Computed values

| compound | symmetry | theory | remark | result |
|---|---|---|---|---|
| CuZr4Sc | P4/mmm, tetragonal | r²SCAN | - | quadrupole coupling size (Cu) 16.1 MHz; highest NQR line (Cu) 8.06 MHz |
| P4/nmm HfSiS(001) on P-4m2 CdZnTe2(100) [zincblende (110)] | - | r2SCAN+rVV10 | this method failed a lab check: work of separation | work of separation 0.25 J/m² |